First-principles data

formula, space group, case, lab value, functional, remark, result
Ba₂TiS₄, No. 11, -, -, r²SCAN+rVV10, -, electron DOS mass mde 3.4 m_0; effective conduction band density of states (300 K) 1.5e+20 cm⁻³; E_CB2 − E_CB1 0.11 eV; hole effective mass mp* 1.6 m_0; effective hole mass for density of states calculations 3.4 m_0; effective DOS Nv (T = 300 K) 1.5e+20 cm⁻³
Na₂RuNbO₆, No. 14, -, -, r2SCAN meta-GGA, -, net magnetization 0.00 μ_B/atom
Hf2PdAg3, P4mm, -, -, MS-B86bl, doubtful: it includes the strain energy of another functional's geometry, heat of formation -0.32 eV/atom
CaO(100) on top of hexagonal GaN(11-20), -, -, "the interface of GaN with CaO: valence band offset = 1 eV (GaN's edge is the higher, film, XPS), conduction band offset = 2.5 eV (CaO's edge is the higher, film, XPS)", r²SCAN+rVV10 with HSE06 band edges, -, hole barrier from CaO into GaN -0.672 eV; electron barrier from GaN into CaO 1.44 eV
Ca11AlSb9, Iba2, -, -, r²SCAN+rVV10, -, hole mass along the b-axis 0.45 m_0; mh* along a 0.53 m_0; mh* (∥ c) 0.56 m_0
HfSeS, No. 156, -, -, TASK, -, calculated offset of the lowest direct gap above the band gap from the TASK meta-GGA 0.84 eV
CrTi₂S₄, No. 12, -, -, r²SCAN + spin-orbit coupling, -, orbital magnetic moment of titanium with spins along the b axis -0.008 Bohr magnetons; m_orb(Ti) for M ∥ [−0.12 0 1] -0.007 Bohr magnetons
Zr₂FeCo, No. 225, -, -, r2SCAN meta-GGA, -, "real part of the relative permittivity at 633 nm 8.7; optical dielectric constant (imaginary part, 633 nm) 25"
CsAgS, No. 129, -, -, r2SCAN meta-GGA, -, rigidity modulus 12 GPa; E-modulus 31 GPa
Ba₅Ca, No. 123, -, -, r2SCAN meta-GGA, -, net magnetization 0.05 μ_B/atom
Fe₂Co₃, No. 12, -, -, r²SCAN + spin-orbit coupling, -, hardness parameter κ 0.22; net spin magnetization 2.34 T
Pd2InAl, P4/mmm, -, -, HISS, -, electronic DOS in a window of about ±0.2 eV centered on the Fermi energy 0.261 states/eV per atom; average electron speed at the Fermi level 10.48 10⁵ m/s; Voigt–Reuss–Hill shear modulus 52.62 GPa; Hill-averaged Young's modulus 141.1 GPa; single-crystal elastic constant C11 198.7 GPa; single-crystal elastic constant C12 124.1 GPa
Fe₂CoPt₂Ni₃, No. 47, "-2.25% [100] uniaxial strain, lateral dimensions fixed", -, MACE-MPA-0 (machine-learned potential), -, "strain energy 6.591 meV atom⁻¹; uniaxial stress (+ tensile, − compressive) -7.470 GPa"
SrPtP, No. 198, -, -, r2SCAN meta-GGA, -, plasma energy ħω_p 1.38 eV; root-mean-square Fermi velocity 2.67 ×10⁵ m/s; ρ0 × λ 77.6 ×10⁻¹⁶ Ω m²
sodium peroxide, No. 194, -, -, rev-vdW-DF2, -, net magnetization 0.00 μ_B/atom
C₁₃H₁₅Cl₂NO₂, No. 2, -, -, r²SCAN+rVV10, -, NN H–O separation 0.96 Å; NN H–N separation 1.04 Å; NN C–H separation 1.08 Å; nearest-neighbour C–C distance 1.35 Å; NN C–Cl separation 1.73 Å; NN H–Cl separation 2.10 Å
Mg₂GaSbN₄, No. 31, 300 K, -, r2SCAN meta-GGA, -, lattice contribution to the thermal conductivity along a within one grain of size 100 nm 28 W/(m K); lattice contribution to the thermal conductivity along b within one grain of size 100 nm 12 W/(m K); lattice contribution to the thermal conductivity along c within one grain of size 100 nm 20 W/(m K)
Mo2CoP, Amm2, -, -, HSE06 hybrid DFT, -, calculated band gap 0.00 eV
Li₄AlOsO₆, No. 5, -, -, r2SCAN meta-GGA, -, heat of formation -2.19 eV/atom
CdBe₂Se₃, No. 43, selenium-on-cadmium antisite (Se_Cd), -, r²SCAN with HSE06 band edges, further charges may be stable, full width at half maximum of the emission band at room temperature for hole capture at charge -2 0.37 eV
ErCu₄Au, No. 216, -, -, r2SCAN meta-GGA, -, rigidity modulus 46.4 GPa; E-modulus 125 GPa; Poisson's ratio 0.35; density 11.9 g cm⁻³; bulk modulus −V(∂P/∂V) 136 GPa; A^U 0.01
lithium dihydrogen arsenate, No. 33, -, -, r2SCAN meta-GGA, -, root-mean-square displacement of Li along one axis at 0 K 0.084 Å; root-mean-square displacement of H along one axis at 0 K 0.126 Å; root-mean-square displacement of As along one axis at 0 K 0.042 Å; root-mean-square displacement of O along one axis at 0 K 0.068 Å
FeZr₆Cl₁₅, No. 229, -, -, r²SCAN+rVV10, -, compression modulus 38 GPa
CuInTe₂(110)/cubic CuI(110) junction, -, -, -, r²SCAN+rVV10, -, work of separation (WoS) 0.68 J m-2; smallest atom-to-atom distance between the two slabs 2.50 Å; dipole at the interface 0.08 eV